Crystal	Space group	Theory	Result
ordered FrI0.5Br2.5	C2/m	r2SCAN+rVV10	cell volume V (16 atoms) 615.4 Å³
Sr2Fe(CN)2	Ibam	r²SCAN	cell volume V 399.6 Å³; number of formula units Z 4
MgPbBr4	P2/m	rVV10	cell volume V 187.4 Å³; number of formula units Z 1
CaPbWO6	P312	PET-MAD-S 1.6 (machine-learned potential)	cell volume V (9 atoms) 125.4 Å³; volume per atom 13.93 Å³